r2SCAN meta-GGA run on PbTiO3 (space group P21/m) finished: d_min(O–first shell) = 1.757 angstrom, maximum first-shell bond length around oxygen = 1.991 angstrom